DFT results

Li3Ir4Ga8 in Pm-3m | DFT (r2SCAN) | unit-cell volume (15 atoms): 215.4 Å³
CuFeS2 in I-42d | DFT (PBEsol) | unit-cell volume: 270.6 Å³ | number of atoms in the cell: 16
Zn3Si2GeP6 in C2 | DFT (PBEsol) | unit-cell volume (Z = 2): 455.8 Å³
CuInTe2 (copper indium telluride) in R3m, No. 160 | MACE-MPA-0 (machine-learned potential) | unit-cell volume (hexagonal axes): 374.0 Å³ | number of atoms in the cell: 12
Sb2Po in P-3m1 | r²SCAN+rVV10 | unit-cell volume (Z = 3): 297.4 Å³ | volume per atom: 33.04 Å³
ordered K0.5Na0.5SbO3 in R3, No. 146 | DFT (PBE) | unit-cell volume (hexagonal axes, 30 atoms): 457.6 Å³ | volume per atom: 15.25 Å³
Mn3Al in I4/mmm, No. 139 | DFT (r2SCAN) | unit-cell volume (Z = 2): 107.2 Å³ | volume per atom: 13.40 Å³
MoRu7 in P-6m2, No. 187 | DFT (r2SCAN) | unit-cell volume: 109.8 Å³ | number of formula units Z: 1 | volume per atom: 13.73 Å³
TiV3Al2C2 in P3m1 | DFT (r2SCAN) | unit-cell volume (8 atoms): 98.16 Å³
L12 Ag3Mg in Pm-3m | PET-OMat-S (machine-learned potential) | unit-cell volume (Z = 1): 71.80 Å³ | volume per atom: 17.95 Å³
LaIrAl5 in P4/mmm, No. 123 | r²SCAN+SOC | unit-cell volume: 135.3 Å³ | number of formula units Z: 1
LiSbO3 (lithium antimonate) in R-3, No. 148 | r²SCAN+D3(BJ) | unit-cell volume (hexagonal axes, Z = 6): 332.3 Å³
CeHf7O16 in P-1, No. 2 | DFT (r2SCAN) | unit-cell volume (48 atoms): 572.2 Å³
SrPdSb in P63/mmc, No. 194 | hybrid DFT (HSE06) | unit-cell volume: 165.1 Å³ | number of atoms in the cell: 6
SrAgO2 in P4/mmm | LAK | unit-cell volume: 61.89 Å³ | number of formula units Z: 1
Pb3Sb2Te6 in R-3m, No. 166 | r²SCAN+rVV10 | unit-cell volume (hexagonal axes, Z = 3): 1106 Å³
Tl4Al4P4SbAs3 in P3m1, No. 156 | DFT (PBE) | unit-cell volume: 428.0 Å³ | number of formula units Z: 1
MgTiSnO5 in Cmc21, No. 36 | rigid-ion Morse (force field) | unit-cell volume (32 atoms): 393.2 Å³
V4AuC2P in P-6m2, No. 187 | DFT (PBEsol) | unit-cell volume (Z = 1): 91.77 Å³
BeHgGeS4 in I-4, No. 82 | hybrid DFT (HSE06) | unit-cell volume: 294.9 Å³ | number of formula units Z: 2
CsTlF4 in P4/mmm, No. 123 | r²SCAN+rVV10 | unit-cell volume (6 atoms): 127.0 Å³
Sr4As2O in I4mm, No. 107 | DFT (PBEsol) | unit-cell volume (14 atoms): 373.7 Å³ | volume per atom: 26.69 Å³
Sr3Ag2Ga9 in Immm, No. 71 | DFT (r2SCAN) | unit-cell volume: 583.0 Å³ | number of atoms in the cell: 28
La3As2Bi in P-3m1, No. 164 | hybrid DFT (HSE06) | unit-cell volume: 190.0 Å³ | number of atoms in the cell: 6
NbMo2Si6 in C222, No. 21 | DFT (r2SCAN) | unit-cell volume (Z = 2): 246.5 Å³
Pd2MnIn in Fm-3m | DFT (r2SCAN) | unit-cell volume: 259.2 Å³ | number of formula units Z: 4
Tl3PbBr5 in I4/mcm | DFT (PBE) | unit-cell volume: 1330 Å³ | number of formula units Z: 4
LiSc2Pt in Fm-3m | DFT (LDA) | unit-cell volume (16 atoms): 268.2 Å³ | volume per atom: 16.76 Å³
Fe3AlGe2 in Cmmm | HISS (remark: doubtful) | unit-cell volume: 186.4 Å³ | number of atoms in the cell: 12 | volume per atom: 15.54 Å³
CuGeO2 in Cmc21 | DFT (PBE) | unit-cell volume (Z = 4): 196.8 Å³
C14H13F3O5 in P-1, No. 2 | r²SCAN+rVV10 | unit-cell volume: 633.5 Å³ | number of atoms in the cell: 70
CuZnOS in P3m1, No. 156 | DFT (LDA) | unit-cell volume (Z = 1): 55.34 Å³